Calculated properties

[GFN1-xTB (tight binding)] ordered Ge₀.₂₅Si₀.₇₅ in Fmm2, no. 42, under uniaxial strain of -0.5% in the [001] direction: lowest zone-centre optic mode frequency (negative when imaginary) = 101.0 1/cm
[PBE] gallium sulfide GaS, 2D sheet: lowest zone-centre optic mode frequency (negative when imaginary) = 67.82 1/cm
[MACE-MPA-0 (machine-learned potential)] Al₄In₂Sb₃As₃ in Cm, no. 8: lowest zone-centre optic mode frequency (negative when imaginary) = 38.29 1/cm
[PBEsol] NaN3 in R-3m: lowest zone-centre optic mode frequency (negative when imaginary) = 126.8 1/cm, one-third of the trace of the high-frequency dielectric tensor = 2.346, n_avg (long-wavelength limit, mean over directions) = 1.532, optical birefringence (extraordinary minus ordinary) = 0.430 [experimental value: electronic permittivity 2.2, refractive index 1.38 (in the basal plane), size of the birefringence 0.36 (at 589 nm)]
[PET-MAD-S 1.6 (machine-learned potential)] Hf-Cu-Al compound Hf₂CuAl in Fm-3m, no. 225: lowest zone-centre optic mode frequency (negative when imaginary) = 98.15 1/cm
[PBEsol] GaAlN2 in P4/mmm, -3% uniaxial strain along [001]: lowest zone-centre optic mode frequency (negative when imaginary) = 209.8 1/cm, κ_l,avg (300 K) = 24.47 W/(m K), κ_ph(300 K) perpendicular to the c axis = 24.61 W/(m K), c-axis lattice thermal conductivity at room temperature = 24.20 W/(m K), orientation-averaged phonon thermal conductivity at room temperature for isotopically pure material = 24.64 W/(m K)
[PET-OMAD-S (machine-learned potential)] MgCuBi in F-43m, on the lattice of MgCuSn: lowest zone-centre optic mode frequency (negative when imaginary) = 166.8 1/cm
[PET-MAD-S 1.6+D3(BJ) (machine-learned potential)] CsK2P in Fm-3m: lowest zone-centre optic mode frequency (negative when imaginary) = 82.83 1/cm
[PET-MAD-S 1.6 (machine-learned potential)] Ga-Cu compound GaCu₂ in I4/mmm, no. 139: lowest zone-centre optic mode frequency (negative when imaginary) = 167.3 1/cm
[PBEsol] rhombohedral Al₄C₃ in R-3m, no. 166, +0.5% biaxial strain parallel to (0001): lowest zone-centre optic mode frequency (negative when imaginary) = 168.1 1/cm, one-third of the trace of the high-frequency dielectric tensor = 8.145, n_avg (long-wavelength limit, mean over directions) = 2.854 [experimental value: unstrained Al4C3 (R-3m): refractive index 2.7 (at 589 nm, single value)]
[SevenNet-l3i5 (machine-learned potential)] CaZn3O4 in P-43m: lowest zone-centre optic mode frequency (negative when imaginary) = 132.7 1/cm
[SevenNet-l3i5 (machine-learned potential)] α-NiS in P6₃/mmc, no. 194, under uniaxial strain of +1% in the [1-100] direction: lowest zone-centre optic mode frequency (negative when imaginary) = 89.24 1/cm
[PBEsol] c-BN, +1.5% biaxial strain parallel to (001): lowest zone-centre optic mode frequency (negative when imaginary) = 1014 1/cm, κ_l,avg (300 K) = 787.5 W/(m K), κ_ph(300 K) perpendicular to the c axis = 790.9 W/(m K), c-axis lattice thermal conductivity at room temperature = 780.5 W/(m K), orientation-averaged phonon thermal conductivity at room temperature for isotopically pure material = 1677 W/(m K) [experimental value: unstrained BN (cubic, F-43m): thermal conductivity 6 W/(cm K), or 600 W/(m K) (300 K)]
[PBEsol] Ti-Cu-Al compound TiCuAl in I4mm, no. 107: lowest zone-centre optic mode frequency (negative when imaginary) = 187.4 1/cm, phonon-limited basal-plane resistivity at room temperature = 24.74 uOhm cm, phonon-limited resistivity along the c axis at room temperature = 20.28 uOhm cm, λ = 0.264, electron mean free path at room temperature = 6.260 nm
[r²SCAN] fluorite-type NbH2 in Fm-3m, +2.4% uniaxial strain along [001], other dimensions held: lowest zone-centre optic mode frequency (negative when imaginary) = 1012 1/cm, phonon-limited basal-plane resistivity at room temperature = 15.48 uOhm cm, phonon-limited resistivity along the c axis at room temperature = 13.61 uOhm cm, λ = 0.480, electron mean free path at room temperature = 6.020 nm
[SevenNet-0 (machine-learned potential)] ZrHfCO in P4/mmm, no. 123: lowest zone-centre optic mode frequency (negative when imaginary) = 114.5 1/cm
[EAM (force field)] 2H-Ag, under uniaxial strain of +2% in the [1-100] direction: lowest zone-centre optic mode frequency (negative when imaginary) = 76.42 1/cm
[r²SCAN] NiAs-type ScTe, under uniaxial strain of -1.2% in the [0001] direction: lowest zone-centre optic mode frequency (negative when imaginary) = 120.5 1/cm
[PET-OMAD-S (machine-learned potential)] Mo₂AsN in P-6m2, no. 187: lowest zone-centre optic mode frequency (negative when imaginary) = 162.8 1/cm
[PBEsol] niobium vanadium carbide NbVC in P3m1, no. 156: lowest zone-centre optic mode frequency (negative when imaginary) = 183.2 1/cm
[PBEsol] TaWMoRu in F-43m: lowest zone-centre optic mode frequency (negative when imaginary) = 121.9 1/cm
[PET-OMat-S (machine-learned potential)] GaAl2BN4 in I-42m: lowest zone-centre optic mode frequency (negative when imaginary) = 265.8 1/cm
[r²SCAN] Nb-Mo compound NbMo in P2₁/m, no. 11: lowest zone-centre optic mode frequency (negative when imaginary) = 180.7 1/cm
[PBEsol] antifluorite Li₂Se in Fm-3m, no. 225: lowest zone-centre optic mode frequency (negative when imaginary) = 288.1 1/cm, κ_l,avg (300 K) = 11.08 W/(m K), orientation-averaged phonon thermal conductivity at room temperature for isotopically pure material = 12.11 W/(m K)
[PBEsol] NaTlO2 in R-3m, at 1.5 GPa: lowest zone-centre optic mode frequency (negative when imaginary) = 140.1 1/cm, κ_l,avg (300 K) = 5.984 W/(m K), κ_ph(300 K) perpendicular to the c axis = 6.922 W/(m K), c-axis lattice thermal conductivity at room temperature = 4.109 W/(m K), orientation-averaged phonon thermal conductivity at room temperature for isotopically pure material = 5.992 W/(m K)
[PET-MAD-S 1.6 (machine-learned potential)] Heusler Pd₂LiGe in Fm-3m, no. 225, under uniaxial strain of -3% in the [001] direction: lowest zone-centre optic mode frequency (negative when imaginary) = 108.9 1/cm
[PBEsol] Hf-Ag compound HfAg in P4/nmm, no. 129: lowest zone-centre optic mode frequency (negative when imaginary) = 120.8 1/cm
[MACE-MPA-0 (machine-learned potential)] NiGa2 in P-3m1: lowest zone-centre optic mode frequency (negative when imaginary) = 75.34 1/cm
[MACE-MPA-0 (machine-learned potential)] calcium titanium ruthenium oxide Ca₂TiRuO₆ in P4/mmm, no. 123: lowest zone-centre optic mode frequency (negative when imaginary) = -94.11 1/cm
[PBEsol] AlBP₂ in R3m, no. 160, under uniaxial strain of -1% in the [11-20] direction: lowest zone-centre optic mode frequency (negative when imaginary) = 126.6 1/cm, κ_l,avg (300 K) = 62.76 W/(m K), κ_ph(300 K) perpendicular to the c axis = 63.73 W/(m K), c-axis lattice thermal conductivity at room temperature = 60.82 W/(m K), orientation-averaged phonon thermal conductivity at room temperature for isotopically pure material = 63.69 W/(m K)
[GFN1-xTB (tight binding)] ordered InP₀.₅As₀.₅ in P3m1, no. 156, under uniaxial strain of -1.5% in the [0001] direction: lowest zone-centre optic mode frequency (negative when imaginary) = 28.46 1/cm
[PBEsol] titanium tungsten nitride TiWN in I4₁md, no. 109: lowest zone-centre optic mode frequency (negative when imaginary) = 122.8 1/cm, phonon-limited basal-plane resistivity at room temperature = 35.47 uOhm cm, phonon-limited resistivity along the c axis at room temperature = 54.23 uOhm cm, λ = 0.463, electron mean free path at room temperature = 3.831 nm